a-Hf0.6Mg0.4O1.6 on top of GaN
functional: r2SCAN with hybrid band edges
remark: a learned potential made the glass
hole barrier: 1.296 eV

La3Au on amorphous Al2O3
functional: r2SCAN with HSE06 band edges
remark: a learned potential made the glass; doubtful
hole barrier: 4.97 eV

CoMo on amorphous HfO2
functional: r2SCAN with HSE06 band edges
remark: a learned potential made the glass; doubtful
hole barrier: 3.83 eV

I-4 Ni3P(110) on Pnma SnS(100)
functional: r2SCAN+rVV10 with HSE06 band edges
remark: this method failed a lab check: a barrier's change between two metals on one substrate
hole barrier: 0.76 eV

a-BO0.6N0.6 on top of 4H-SiC
functional: r2SCAN with hybrid band edges
remark: a learned potential made the glass
hole barrier: 0.658 eV

amorphous SrO on 4H-SiC
functional: r2SCAN with hybrid band edges
remark: a learned potential made the glass
hole barrier: 1.86 eV

Ti2AlN (0001) [P63/mmc] on BiTaO4 (100) [Pnna]
functional: r2SCAN+rVV10 with HSE06 band edges
remark: this method failed a lab check: a barrier's change between two metals on one substrate
hole barrier: 3.84 eV

a-Al2O3 covered by Pb3Co
functional: r2SCAN with HSE06 band edges
remark: a learned potential made the glass; doubtful
hole barrier: 4.272 eV

a-ZrO2 covered by Ti3Mg
functional: r2SCAN with HSE06 band edges
remark: a learned potential made the glass; doubtful
hole barrier: 4.298 eV

a-ZrO2 covered by Os3Tl
functional: r2SCAN with HSE06 band edges
remark: a learned potential made the glass; doubtful
hole barrier: 3.476 eV

a-HfO2 covered by crystalline TaTiC2, with 4.5 interfacial O atoms per nm²
functional: r2SCAN with HSE06 band edges
remark: a learned potential made the glass; doubtful
hole barrier: 4.267 eV

a-SiO2 covered by TlZr
functional: r2SCAN with HSE06 band edges
remark: a learned potential made the glass; doubtful
hole barrier: 5.33 eV

a-HfO2 covered by PtSi
functional: r2SCAN with HSE06 band edges
remark: a learned potential made the glass; doubtful
hole barrier: 3.88 eV

monolayer Bi2Se3 on Y(0001)
functional: r2SCAN+rVV10 with HSE06 band edges
remark: the sheet didn't stay whole; this method failed a lab check: a barrier's change between two contacts, against spectra
hole barrier: 1.645 eV

a-ZrO2 covered by crystalline MoTaC2, with 2 interfacial O atoms per nm²
functional: r2SCAN with HSE06 band edges
remark: a learned potential made the glass; doubtful
hole barrier: 3.058 eV

a-Al0.9Y0.1O1.5 on top of GaN
functional: r2SCAN with hybrid band edges
remark: a learned potential made the glass
hole barrier: 1.45 eV